Calculated properties

When Al2Ga4N5P (Cm) is calculated with r2SCAN, the unit cell volume (24 atoms) is 298.1 Å³ and the volume per atom is 12.42 Å³.

We ran PET-OMat-S (machine-learned potential) on zincblende CdS (F-43m) and found that its conventional cell volume is 209.2 Å³ and its number of formula units Z is 4.

We ran PET-MAD-S 1.6 (machine-learned potential) on MgZnO2 (Cm) and found that its unit cell volume is 188.7 Å³, its number of formula units Z is 4 and its volume per atom is 11.79 Å³.

We ran LDA on BiSb (F-43m) and found that its unit cell volume is 340.2 Å³ and its number of formula units Z is 4.

When Ra2GeO4 (I4/mmm) is calculated with PBEsol, the volume of the conventional unit cell (Z = 2) is 219.1 Å³ and the volume per atom is 15.65 Å³.

We ran LDA on MoVN2 (P-6m2) and found that its cell volume V (4 atoms) is 35.82 Å³.

We ran r²SCAN+rVV10 on AlSiP3 (Pnma) and found that its unit-cell volume is 352.8 Å³, its number of atoms in the cell is 20 and its volume per atom is 17.64 Å³.

When LiRb4H5 (R-3m) is calculated with BLYP, the unit cell volume (hexagonal axes, 30 atoms) is 736.1 Å³.

When GaMn4Hf5 (P4/mmm) is calculated with r2SCAN, the unit cell volume is 177.4 Å³ and the number of atoms in the cell is 10.

We ran PBEsol on rocksalt PbSe (Fm-3m) and found that its unit cell volume is 226.7 Å³ and its number of formula units Z is 4.

We ran PBEsol+D3(BJ) on GaBP2 (P-4m2) and found that its cell volume V (Z = 1) is 60.41 Å³.

When Na4HgSb2 (R-3m) is calculated with r²SCAN+rVV10, the volume of the conventional unit cell (hexagonal axes, Z = 3) is 694.0 Å³.

When Sn4Hg3PbSe2Te6 (Pm) is calculated with PBEsol, the volume of the conventional unit cell (16 atoms) is 457.7 Å³.

We ran PET-OMat-S (machine-learned potential) on NiFeB2 (Amm2) and found that its unit-cell volume is 63.60 Å³ and its number of formula units Z is 2.

When CuNi2Mo (P4/mmm) is calculated with PBEsol, the cell volume V (Z = 1) is 47.17 Å³.

We ran PBEsol on MnAgNaH6 (F-43m) and found that its cell volume V (36 atoms) is 314.6 Å³.

When CSi9 (I-4) is calculated with LDA, the volume of the unit cell (Z = 2) is 344.7 Å³.

When SnO2 (P6222) is calculated with PBE, the volume of the conventional unit cell (9 atoms) is 209.6 Å³.

We ran SevenNet-0 (machine-learned potential) on Sn2GeSi (Pmm2) (remark: doubtful: it relaxed to a cell whose proportions differ from the given one's by over 8%) and found that its unit cell volume (4 atoms) is 113.2 Å³.

When Ag5YbBa2S6 (C2/m) is calculated with r2SCAN, the cell volume is 648.2 Å³ and the number of formula units Z is 2.

We ran PBEsol on ZnSnP2O8 (C2/m) and found that its volume of the conventional unit cell (24 atoms) is 280.6 Å³ and its volume per atom is 11.69 Å³.

When ZnHgMg2Se4 (P4mm) is calculated with MACE-MPA-0 (machine-learned potential) (remark: doubtful: it relaxed to a cell whose proportions differ from the given one's by over 8%), the conventional cell volume is 184.6 Å³ and the number of formula units Z is 1.

We ran HSE06 on GaPt2Ti3 (P4/mmm) and found that its unit cell volume is 91.52 Å³ and its number of formula units Z is 1.

We ran r2SCAN on ZrPdCu (I4mm) and found that its cell volume is 97.80 Å³ and its number of atoms in the cell is 6.